Simulation summary

When AgBiPtTe3 (Pnma) is calculated with r2SCAN+rVV10, the electric field gradient (EFG) Vzz at silver nuclei is 6.69 ×10²¹ V/m², the EFG asymmetry parameter η at the Ag site is 0.09, the electric field gradient (EFG) Vzz at bismuth nuclei is 11.1 ×10²¹ V/m², the EFG asymmetry parameter η at the Bi site is 0.70, the abs(CQ) for Bi is 114 MHz and the frequency of the uppermost Bi NQR line is 18.2 MHz.